Computed values

Q: What does r2SCAN give for Ni6SbAs (space group P4/mmm)?
A: The total m_s (with SOC) is 0.11 μB per formula unit.